When ordered TlTa₀.₅Nb₀.₅O₃ (No. 74) is calculated with r²SCAN with independent particles and HSE06's gap, where absorption reaches 1 per μm (remark: by direct transitions alone, 0.98 eV above the indirect gap), the photon energy at which the absorption coefficient reaches 1 μm⁻¹ is 1.98 eV. When ordered GaGeSe₀.₅S₀.₅ (No. 160) is calculated with r²SCAN+D4 with independent particles and HSE06's gap, where absorption reaches 1 per μm, the photon energy at which the absorption coefficient reaches 1 μm⁻¹ is 1.21 eV.